Calculated properties

| Crystal | Space group | Case | Functional | Remark | Result |
|---|---|---|---|---|---|
| Si2N2O | Cmc21 | vacancy of N next to a vacancy of Si | r2SCAN | v_N–v_Si(-2) can rearrange into a lower defect; v_N–v_Si can rearrange into a lower defect; v_N(0) can rearrange into a lower defect; v_N can rearrange into a lower defect; the host may rearrange around v_Si(-2); v_Si can rearrange into a lower defect | binding energy of the complex (positive if bound) for V_N (q = 0) + V_Si (q = -2) → (V_N–V_Si) (q = -2) 5.21 eV |
| K₂U₃O₈(TeO₃)₂ | P1̄, No. 2 | - | r2SCAN | - | number of 3p electrons per potassium atom in filled states 6.0; band center ε_3p − E_VBM of occupied K states -11.37 eV; number of 6d electrons per uranium atom in filled states 1.7; band center ε_6d − E_VBM of occupied U states -3.38 eV; number of 5f electrons per uranium atom in filled states 2.5; band center ε_5f − E_VBM of occupied U states -1.88 eV |